Calculated properties

Crystal & Space group & Functional & Result \\
\hline
platinum monoboride & P6_3/mmc, no. 194 & rev-vdW-DF2 & lowest zone-centre optic mode frequency (negative when imaginary) 109.5 cm^-1 \\
MgZnSiO4 & Imma, no. 74 & PET-OMat-S+D3(BJ) (machine-learned potential) & lowest zone-centre optic mode frequency (negative when imaginary) 163.2 cm^-1; isotropic average of the lattice thermal conductivity tensor at 300 K 13.82 W/(m K); average lattice thermal conductivity of the isotopically pure crystal at 300 K 14.19 W/(m K) \\